MACE-MPA-0 (machine-learned potential) gives In7P4Sb3 in R3m a volume of the unit cell (hexagonal axes, 42 atoms) of 1279 Å³. DFT (LDA) gives rhombohedral Bi2Se3 in R-3m a cell volume V (hexagonal axes) of 408.6 Å³ and a number of formula units Z of 3. DFT-r2SCAN gives Ga2TiIr3O12 in Cmmm, orthorhombic a cell volume (36 atoms) of 377.3 Å³. DFT-r2SCAN gives V7Sn in I4/mmm a cell volume of 227.4 Å³, a number of formula units Z of 2 and a volume per atom of 14.21 Å³. TM gives Sc3As2S in P-3m1, trigonal a unit cell volume (Z = 1) of 115.9 Å³. DFT-r2SCAN predicts that Zr3NiO in Cmcm, orthorhombic has a cell volume of 320.9 Å³ and a number of formula units Z of 4. r2SCAN+rVV10 predicts that AgBiRuO4 in P-1, triclinic has a volume of the conventional unit cell (28 atoms) of 376.9 Å³. DFT-PBEsol predicts that AgLaCdF6 in P-6, hexagonal has a unit cell volume (Z = 1) of 121.0 Å³. DFT-r2SCAN predicts that AgCu3O4 in P-6m2, hexagonal has a conventional cell volume of 89.44 Å³ and a number of formula units Z of 1. DFT-r2SCAN gives CsK2Sc(PO4)2 in P-3m1, trigonal a unit cell volume (14 atoms) of 206.2 Å³. DFT-PBEsol gives cadmium metagermanate ilmenite in R-3, rhombohedral a cell volume V (hexagonal axes) of 342.3 Å³, a number of formula units Z of 6 and a volume per atom of 11.41 Å³. r2SCAN+SOC gives YHfAl in P4/nmm a unit-cell volume of 147.4 Å³ and a number of atoms in the cell of 6. DFT-PBEsol predicts that CTAS (Ca3Al3Si2TaO14) has a volume of the unit cell (23 atoms) of 272.2 Å³. DFT-PBEsol predicts that AlBN2 in R3m has a cell volume (hexagonal axes) of 195.8 Å³ and a number of formula units Z of 6. r2SCAN+U predicts that Li4Ni3Pd3Nb2O16 in C2/m, monoclinic has a cell volume (56 atoms) of 588.6 Å³. rev-vdW-DF2 gives cesium strontium iodide (CsSrI3) in Cmcm, orthorhombic a cell volume (Z = 4) of 930.0 Å³ and a volume per atom of 46.50 Å³. PET-OMat-S (machine-learned potential) predicts that BaPtCdGa2 in I-4m2 has a conventional cell volume of 237.6 Å³ and a number of formula units Z of 2. DFT-r2SCAN gives Ag3BiSe3 in R3c, rhombohedral a cell volume (hexagonal axes, Z = 6) of 1052 Å³. DFT-PBEsol predicts that TiGe2O6 in C2/c has a unit-cell volume of 469.0 Å³ and a number of atoms in the cell of 36. DFT (LDA) gives CoPtSi in F-43m, cubic a unit-cell volume of 157.8 Å³ and a number of atoms in the cell of 12. DFT-r2SCAN gives CrNi2Si3 in Pmc2_1, orthorhombic a unit-cell volume of 143.0 Å³ and a number of atoms in the cell of 12. DFT-r2SCAN predicts that Hf3Co in Cmcm has a volume of the unit cell (16 atoms) of 305.8 Å³. rVV10 gives FeNb2S6 in Cc, monoclinic a cell volume of 679.0 Å³, a number of formula units Z of 4 and a volume per atom of 18.86 Å³. PET-OMAD-S (machine-learned potential) predicts that NaBiS2 in P4/mmm has a volume of the unit cell (Z = 1) of 89.22 Å³.